Computed values

K2PRb [Fm-3m, No. 225]
functional: DFT (PBEsol)
cell volume V (Z = 4): 500.7 Å³

Pb2BiTaO6 [R-3]
functional: DFT (PBEsol)
cell volume V (hexagonal axes): 446.4 Å³
number of atoms in the cell: 30

CsI3Sn [Pnma, No. 62]
functional: r2SCAN+rVV10
cell volume V: 911.0 Å³
number of atoms in the cell: 20

Ba7NiIr8F48 [P1]
functional: r2SCAN meta-GGA
cell volume V (Z = 1): 919.0 Å³

ZrVC2 [P4/mmm]
functional: DFT (PBE)
cell volume V: 44.59 Å³
number of formula units Z: 1

Sc2Se3 [P21/m, No. 11]
functional: vdW-DF2
cell volume V (10 atoms): 265.2 Å³

Mg2Ni3O8 [C2/m, No. 12]
functional: r2SCAN+U
cell volume V: 250.4 Å³
number of formula units Z: 2

AsNa3S4 [P-421c, No. 114]
functional: MACE-MPA-0 (machine-learned potential)
cell volume V: 362.5 Å³
number of atoms in the cell: 16

GeO8Zr3 [I-42m, No. 121]
functional: PET-MAD-S 1.6 (machine-learned potential)
cell volume V: 263.8 Å³
number of atoms in the cell: 24

EuLiP [P63/mmc, No. 194]
functional: DFT (PBE)
cell volume V (Z = 2): 122.1 Å³

GaLaY2 [P4/mmm, No. 123]
functional: DFT (PBEsol)
cell volume V: 109.2 Å³
number of formula units Z: 1

GaAlAs2 [R3m]
functional: DFT (PBEsol)
cell volume V (hexagonal axes, 24 atoms): 546.1 Å³

L12 Al3Li
functional: SCAN
cell volume V (4 atoms): 63.93 Å³
volume per atom: 15.98 Å³

AuMgNiY2 [Cmmm, No. 65]
functional: revPBE
cell volume V: 450.4 Å³
number of formula units Z: 4
volume per atom: 22.52 Å³

Cu6FeO8 [Fm-3m, No. 225]
functional: r2SCAN+U
cell volume V (60 atoms): 736.8 Å³

AuNi [Pm-3m, No. 221]
functional: TPSS
cell volume V: 27.80 Å³
number of atoms in the cell: 2
volume per atom: 13.90 Å³

Be4CdTe5 [I-4, No. 82]
functional: r2SCAN+rVV10
cell volume V (Z = 2): 488.8 Å³

CsAg2VO4 [I-42m]
functional: r2SCAN+rVV10
cell volume V: 261.6 Å³
number of formula units Z: 2

AgRhS2 [P-3m1]
functional: r2SCAN meta-GGA
cell volume V (4 atoms): 68.82 Å³
volume per atom: 17.21 Å³

Ba3O24Sr5Ti8 [P4/mmm, No. 123]
functional: rigid-ion Morse (force field)
cell volume V (40 atoms): 494.2 Å³
volume per atom: 12.36 Å³

ReSSe [P3m1, No. 156]
functional: r2SCAN+D3(BJ)
remark: doubtful: two programs disagree under rVV10
cell volume V (Z = 4): 230.1 Å³

kyawthuite (BiSbO4) [C2/c]
functional: r2SCAN+rVV10
cell volume V (Z = 4): 309.1 Å³

Eu2P3Zn2 [C2/m, No. 12]
functional: PBE+U
cell volume V: 605.9 Å³
number of atoms in the cell: 28

LaO6RbTi2 [Amm2, No. 38]
functional: r2SCAN meta-GGA
cell volume V: 245.8 Å³
number of formula units Z: 2
volume per atom: 12.29 Å³